DFT results

We ran optB88-vdW on monoclinic Al4In2AsP3Sb2 (space group #5) and found that its effective mass of electrons is 0.10 mₑ.
When O vacancy (Va(O)) diffusion in cubic double perovskite NbAlSr2O6 (ion charge: -2, path: the easiest) is calculated with HSE06 on a learned potential's paths, the barrier height for migration is 0.77 eV.
We ran RPA+ on HSE06's orbitals on F migration by the interstitial mechanism in TiO2 (rutile, charge -1) (remark: In r2SCAN a form with the displaced host atom further from the guest, or the host further rearranged, lies up to 0.2 eV below the lowest compact form; this method missed its lab check) and found that its migration energy Em parallel to [0 0 1] is 0.25 eV.
When tetragonal Ni5Fe2V (space group #139) is calculated with r²SCAN (remark: doubtful), the ΔHf is -0.10 eV atom⁻¹.